DFT results

Calculations on rhombohedral Ge5O14Tl8 (R-3c, rhombohedral) with r²SCAN yield a magnetic moment of 0.00 μB per atom.
Calculations on triclinic Li3MnNi3O8 (P-1, triclinic) with r2SCAN+U yield a magnetic moment of 0.00 μB per atom.
With HSE06, we obtain for Rh2Ni3 (R-3m) a magnetic moment of 0.76 μB per atom.
Calculations on cubic CV3Zn3 (Fd-3m, cubic) with PBEsol yield a magnetic moment of 0.00 μB per atom.